DFT results

TbPdSb (space group P63/mmc) was studied in DFT-r2SCAN, where its ε$_2$ at 0.5 eV excluding the intraband (Drude) term equals 3.7, its ε$_2$ at 0.75 eV excluding the intraband (Drude) term equals 1.9, its ε$_2$ at 1 eV excluding the intraband (Drude) term equals 16, its ε$_2$ at 1.25 eV excluding the intraband (Drude) term equals 36, its ε$_2$ at 1.5 eV excluding the intraband (Drude) term equals 21 and its ε$_2$ at 2 eV excluding the intraband (Drude) term equals 20.
Within DFT-PBEsol, tetragonal PtS ([100] axis strained uniaxially by -1.5%) is found to have a softest optical mode frequency at q = 0 (negative if unstable) of 107.3 cm⁻¹.
Within SOGGA, HfPtNiCu (space group F$\bar{4}$3m) is found to have a cell volume per atom of 14.2 Å³ per atom.
Within DFT-r2SCAN, Pd$_2$Pt$_4$Au (space group C2/m) is found to have a Pd 4d partial density of states at the Fermi level per eV per Pd atom of 1.41, a Pt 5d partial density of states at the Fermi level per eV per Pt atom of 1.74 and an Au 5d partial density of states at the Fermi level per eV per Au atom of 0.46.
Within r2SCAN+U+rVV10, Cs$_3$TlCr$_2$Br$_9$ (space group P$\bar{3}$m1) is found to have an E$_{form}$ of -1.41 eV/atom.
Within DFT-r2SCAN, HfTiCSe (space group P$\bar{3}$m1) is found to have a ρλ along the worst axis of 61.5 ×10⁻¹⁶ Ω m².
Sc$_4$AuAsSe$_2$ (space group P2/m) was studied in DFT-r2SCAN, where its ε$_2$ at 3 eV excluding the intraband (Drude) term equals 7.4 and its ε$_2$ at 5 eV excluding the intraband (Drude) term equals 8.7.
Ag5VS4Br2 (space group Amm2) was studied in DFT-r2SCAN, where its m$_h$* (∥ b) equals 0.33 mₑ, its hole mass along the a-axis equals 1.7 mₑ and its hole eff. mass (c direction) equals 2.9 mₑ.